Calculated properties

C1 Ge3 Sn8 in P3m1, #156; MACE-MPA-0 (machine-learned potential); unit cell volume (Z = 1): 347.4 Å³
Yb2Pd3Ge5 in Ibam; r²SCAN; unit cell volume (Z = 4): 740.4 Å³
O6 Pd3 Zn1 in Cmmm, #65; r²SCAN; unit cell volume: 220.1 Å³; number of atoms in the cell: 20; volume per atom: 11.01 Å³
Ga2 In1 Ni3 in P6̄m2, #187; r²SCAN; unit cell volume: 90.00 Å³; number of formula units Z: 1; volume per atom: 15.00 Å³